Within r2SCAN, Ca2IrInN in No. 123 is found to have a reflectivity for light of wavelength 450 nm of 56 %, a reflectivity for light of wavelength 550 nm of 60 %, a reflectivity for light of wavelength 633 nm of 60 % and a reflectivity for light of wavelength 650 nm of 61 %. La2NiRhO6 in No. 12 was studied in HSE06, where its calculated minimum direct band gap equals 1.41 eV. V3SnC in No. 63 was studied in r2SCAN, where its average volume of vanadium atoms by Bader partitioning equals 11.0 Å3, its average volume of tin atoms by Bader partitioning equals 24.3 Å3 and its average volume of carbon atoms by Bader partitioning equals 11.5 Å3. Within r2SCAN, amorphous Ge35Se36Te29 (remark: a learned potential made the glass) is found to have a zero-frequency dielectric constant of 16.279. Within r2SCAN with HSE06 band edges, a vacancy on the O sublattice (V_O) in MgSn2O3 in No. 62 (Wyckoff 4c, x = 0.09, y = 0.25, z = 0.05) (remark: further charges may be stable) is found to have a (+/2+) thermodynamic transition level above the valence band edge of 0.32 eV, a (+/2+) thermodynamic transition level below the conduction band edge of 1.31 eV, a (0/+) thermodynamic transition level above the valence band edge of 0.55 eV and a (0/+) thermodynamic transition level below the conduction band edge of 1.07 eV. Within r2SCAN, Ta5As4 in I4/m is found to have an imaginary part of the interband dielectric function at 3 eV of 13 and an imaginary part of the interband dielectric function at 5 eV of 12. Within r2SCAN, ScTiAs in No. 139 is found to have a Sc-3d N(EF) per eV per Sc atom of 0.87, a Ti-3d N(EF) per eV per Ti atom of 0.61, an As-4s N(EF) per eV per As atom of 0.004 and an As-4p N(EF) per eV per As atom of 0.042. Within HSE06, a H interstitial defect (H_i) in CuGa2AsSe2 in No. 119 is found to have a (0/+) thermodynamic transition level above the valence band edge of 0.89 eV and a (0/+) thermodynamic transition level below the conduction band edge of 0.00 eV. PdNiGe in P4/nmm (+1.5% uniaxial strain along [110]) was studied in HSE06, where its N(E) within ~0.2 eV of EF equals 0.133 states/eV per atom, its strain energy per atom equals 1.959 meV/atom and its uniaxial tensile stress (negative in compression) equals 3.108 GPa. Sc8O2N in P-3m1 was studied in r2SCAN, where its incompressibility equals 78 GPa. Within HSE06, Cu3Se2F2 in P21/c is found to have a maximum magnitude of the atomic-sphere moment μ(Cu) of 0.61 Bohr magnetons. Ca2Cu5Zn5 in No. 47 was studied in r2SCAN, where its energy width ΔE of the hyperbolic window equals 0.00 eV and its mean interband ε″ (800–2500 nm) equals 35. ScWC2 in No. 166 was studied in r2SCAN, where its reflectivity for light of wavelength 450 nm equals 43 %, its reflectivity for light of wavelength 550 nm equals 42 %, its reflectivity for light of wavelength 633 nm equals 42 % and its reflectivity for light of wavelength 650 nm equals 42 %. the MoIr/6H-SiC (000-1) contact was studied in r2SCAN, where its interface energy E_int equals 1.31 J m-2. Within r2SCAN+rVV10 shifted to the HSE06 gap, CsRbSiSe2S in No. 12 is found to have a refractive index at 589 nm for light polarized along b of 1.93, a RI at 589 nm (60° from the c axis) of 2.06 and a refractive index at 589 nm in a direction 23° from the a axis of 2.10. BaB4S7 in No. 31 was studied in r2SCAN, where its square root of the per-axis mean-square displacement (MSD) of Ba at 0 K equals 0.040 Å, its square root of the per-axis mean-square displacement (MSD) of B at 0 K equals 0.057 Å and its square root of the per-axis mean-square displacement (MSD) of S at 0 K equals 0.047 Å. SrN2 in I4/mmm was studied in r2SCAN, where its formation energy per atom equals -0.66 eV atom⁻¹. Within r2SCAN, CaYIn in No. 194 is found to have a shear modulus of elasticity of 32 GPa and a Young's modulus of 78 GPa. Within BEEF-vdW, Zr at the Sc position (Zr_Sc) (11-fold site) in Sc4Pt2Zn in No. 166 (1 out of 16) is found to have a N(E) within ~0.4 eV of EF of 0.823 states/eV per atom. Co3Pt2Cu in No. 12 (-2.25% (001) biaxial strain, out-of-plane dimension fixed) was studied in r2SCAN, where its average nearest-neighbour interatomic distance equals 2.477 Å, its shortest Pt nearest-neighbour distance equals 2.561 Å and its maximum distance from Pt to its first-shell neighbors equals 2.786 Å. Cd5ZnS4Te2 in No. 156 was studied in r2SCAN, where its wavenumber of the lowest-lying optical phonon at the Brillouin zone centre (negative if imaginary) equals 19.27 cm⁻¹. Within HSE06, the (001) surface plane of monoclinic barium magnesium disilicate (O-terminated, with Ba and SiO beneath, from the bulk band edges) is found to have a surface ionization potential of 7.11 eV. NaPbErCl6 in No. 163 was studied in r2SCAN+rVV10 shifted to the HSE06 gap, where its long-wavelength index of refraction equals 1.83, its high-frequency dielectric constant equals 3.37, its real part of the complex refractive index at 589 nm equals 1.88, its long-wavelength birefringence equals 0.015, its 589 nm birefringence equals 0.015 and its Abbe number equals 27. Within HSE06 with spin–orbit coupling, hole transport in stillwellite-type strontium borophosphate is found to have an absolute Seebeck coefficient S(T = 600 K) at doping level N = 1e+18 cm⁻³ of 714 uV/K, an absolute Seebeck coefficient S(T = 600 K) at doping level N = 1e+19 cm⁻³ of 515 uV/K, an absolute Seebeck coefficient S(T = 600 K) at doping level N = 1e+20 cm⁻³ of 318 uV/K and an absolute Seebeck coefficient S(T = 600 K) at doping level N = 1e+21 cm⁻³ of 119 uV/K. Within r2SCAN+rVV10, Cs2CaEuBi2 in No. 115 is found to have an avg. on-site spring constant k of Cs of 17 N/m, an avg. on-site spring constant k of Ca of 54 N/m, an avg. on-site spring constant k of Eu of 69 N/m and an avg. on-site spring constant k of Bi of 57 N/m. La2Te in No. 139 was studied in isotropic Eliashberg theory in r2SCAN, where its r2SCAN-based critical temperature within the isotropic Migdal–Eliashberg formalism equals 2.6 K. Hole transport in silver aluminum selenide in No. 84 was studied in HSE06 with spin–orbit coupling, where its absolute Seebeck coefficient S(T = 900 K) at doping level N = 1e+18 cm⁻³ equals 666 uV/K, its absolute Seebeck coefficient S(T = 900 K) at doping level N = 1e+19 cm⁻³ equals 468 uV/K, its absolute Seebeck coefficient S(T = 900 K) at doping level N = 1e+20 cm⁻³ equals 274 uV/K and its absolute Seebeck coefficient S(T = 900 K) at doping level N = 1e+21 cm⁻³ equals 108 uV/K. Mo2O2(PO4)(P2O7) in C2/c was studied in r2SCAN+U shifted to the HSE06 gap, where its refractive index n at 589 nm for polarisation normal to (100) equals 1.60, its refractive index at 589 nm for light polarized along b equals 1.86 and its refractive index for 589 nm light polarised parallel to the c-axis equals 2.03. Ba2CdSi2O7 in P-421m was studied in r2SCAN, where its electric field gradient Vzz at Si equals 3.39 ×10²¹ V/m² and its electric field gradient asymmetry η at the silicon nucleus equals 0.89. KInS in No. 11 (+3% (001) biaxial strain, out-of-plane dimension fixed) was studied in PBEsol (remark: without LO-TO splitting), where its highest Γ-point phonon frequency equals 216 cm⁻¹. Within PET-OMAD-S (machine-learned potential), MgHg2ZnS4 in No. 160 (remark: without LO-TO splitting) is found to have a highest Γ-point phonon frequency of 363 cm⁻¹. Within r2SCAN+SOC, La2AsSe in No. 123 is found to have a N(E) within ~0.2 eV of EF of 0.380 states/eV per atom and a Fermi-surface average of vF of 6.691 10⁵ m/s.